Simulation summary

## NbON [P1]
DFT (r2SCAN) results
elastic constant (C44): 89.8 GPa
elastic constant (C55): 154 GPa
elastic constant (C66): 103 GPa
elastic constant (C14): -1.6 GPa
elastic constant (C15): -0.4 GPa
elastic constant (C16): -50.6 GPa

## BaPd2Zn9 [I4_1/amd]
DFT (r2SCAN) results
elastic constant (C11): 112 GPa
elastic constant (C12): 81.4 GPa
elastic constant (C13): 53.1 GPa
elastic constant (C33): 142 GPa
elastic constant (C44): 26.4 GPa
elastic constant (C66): 25.2 GPa

## Ba3Bi2O [Cmcm]
r2SCAN+rVV10 results
elastic constant (C44): 20.2 GPa
elastic constant (C55): 12.7 GPa
elastic constant (C66): 26.9 GPa

## PrY3S6 [P2_1/m]
DFT (r2SCAN) results
elastic constant (C46): -0.1 GPa

## CaPd3P2 [C2/m]
DFT (r2SCAN) results
elastic constant (C11): 173 GPa
elastic constant (C12): 85.4 GPa
elastic constant (C13): 96.0 GPa
elastic constant (C22): 172 GPa
elastic constant (C23): 104 GPa
elastic constant (C33): 179 GPa

## Pt2O3F2 [P-1]
DFT (r2SCAN) results
elastic constant (C44): 32.7 GPa
elastic constant (C55): 50.0 GPa
elastic constant (C66): 97.2 GPa
elastic constant (C14): 13.4 GPa
elastic constant (C15): -3.9 GPa
elastic constant (C16): -14.1 GPa

## CaZnOS [P63mc]
DFT (r2SCAN) results
elastic constant (C11): 139 GPa
elastic constant (C12): 57.8 GPa
elastic constant (C13): 51.4 GPa
elastic constant (C33): 111 GPa
elastic constant (C44): 36.4 GPa

## PdAu4 [C2/m]
DFT (r2SCAN) results
remark: elastically unstable
elastic constant (C44): 20.9 GPa
elastic constant (C55): 38.1 GPa
elastic constant (C66): 29.2 GPa
elastic constant (C15): 5.7 GPa
elastic constant (C25): -35.2 GPa
elastic constant (C35): 0.1 GPa

## CaCrNiAs2 [I-4m2]
DFT (r2SCAN) results
elastic constant (C11): 141 GPa
elastic constant (C12): 45.2 GPa
elastic constant (C13): 47.1 GPa
elastic constant (C33): 85.1 GPa
elastic constant (C44): 10.3 GPa
elastic constant (C66): 52.2 GPa

## BiIrF8 [P2_1/m]
r2SCAN+rVV10 results
elastic constant (C46): 0.3 GPa

## Sc5ZrN4 [C2/m]
DFT (r2SCAN) results
elastic constant (C44): 83.7 GPa
elastic constant (C55): 104 GPa
elastic constant (C66): 121 GPa
elastic constant (C15): -12.2 GPa
elastic constant (C25): -0.2 GPa
elastic constant (C35): 2.5 GPa

## NbVSi4 [P2]
DFT (r2SCAN) results
elastic constant (C44): 140 GPa
elastic constant (C55): 158 GPa
elastic constant (C66): 144 GPa
elastic constant (C15): -4.0 GPa
elastic constant (C25): 1.5 GPa
elastic constant (C35): -0.9 GPa

## HfFe6Al6 [Immm]
DFT (r2SCAN) results
elastic constant (C11): 308 GPa
elastic constant (C12): 26.9 GPa
elastic constant (C13): 69.4 GPa
elastic constant (C22): 333 GPa
elastic constant (C23): 21.4 GPa
elastic constant (C33): 318 GPa

## Sr2AuAs2 [C2/m]
r2SCAN+rVV10 results
elastic constant (C11): 89.0 GPa
elastic constant (C12): 27.4 GPa
elastic constant (C13): 38.8 GPa
elastic constant (C22): 125 GPa
elastic constant (C23): 38.7 GPa
elastic constant (C33): 83.0 GPa

## MnIn(BO3)2 [P-1]
r2SCAN+U results
elastic constant (C24): 4.2 GPa
elastic constant (C25): 6.1 GPa
elastic constant (C26): 4.8 GPa
elastic constant (C34): -15.8 GPa
elastic constant (C35): 1.1 GPa
elastic constant (C36): 2.8 GPa

## BaEr2O4 [Pnma]
DFT (r2SCAN) results
elastic constant (C44): 67.3 GPa
elastic constant (C55): 66.5 GPa
elastic constant (C66): 61.5 GPa

## ZnSnF4 [P1]
DFT (r2SCAN) results
elastic constant (C44): 6.2 GPa
elastic constant (C55): 21.5 GPa
elastic constant (C66): 26.2 GPa
elastic constant (C14): 3.3 GPa
elastic constant (C15): -0.7 GPa
elastic constant (C16): 2.0 GPa

## Cs2Hg3I8·H2O [Cm]
r2SCAN+rVV10 results
elastic constant (C44): 4.4 GPa
elastic constant (C55): 5.1 GPa
elastic constant (C66): 7.3 GPa
elastic constant (C15): 1.3 GPa
elastic constant (C25): -2.4 GPa
elastic constant (C35): 0.8 GPa

## Ba3Co2RuO9 [Cm]
r2SCAN+U results
elastic constant (C44): 42.3 GPa
elastic constant (C55): 43.2 GPa
elastic constant (C66): 63.0 GPa
elastic constant (C15): -3.9 GPa
elastic constant (C25): 1.8 GPa
elastic constant (C35): 2.2 GPa

## Ag2CdSnTe3S [Cm]
r2SCAN+rVV10 results
elastic constant (C44): 17.0 GPa
elastic constant (C55): 19.1 GPa
elastic constant (C66): 7.1 GPa
elastic constant (C15): -0.8 GPa
elastic constant (C25): 0.6 GPa
elastic constant (C35): -0.1 GPa

## ScCoAl2 [Cmcm]
DFT (r2SCAN) results
elastic constant (C11): 182 GPa
elastic constant (C12): 74.9 GPa
elastic constant (C13): 104 GPa
elastic constant (C22): 165 GPa
elastic constant (C23): 77.4 GPa
elastic constant (C33): 169 GPa

## SrMgTiPt2 [I-4m2]
DFT (r2SCAN) results
elastic constant (C11): 124 GPa
elastic constant (C12): 71.2 GPa
elastic constant (C13): 78.5 GPa
elastic constant (C33): 140 GPa
elastic constant (C44): 26.5 GPa
elastic constant (C66): 42.2 GPa

## Mn2TiSe6 [C2/m]
r2SCAN+rVV10 results
elastic constant (C46): 15.6 GPa

## InGa2CrS6 [C2/c]
DFT (r2SCAN) results
elastic constant (C44): 45.8 GPa
elastic constant (C55): 40.7 GPa
elastic constant (C66): 35.2 GPa
elastic constant (C15): 3.8 GPa
elastic constant (C25): 9.3 GPa
elastic constant (C35): -9.7 GPa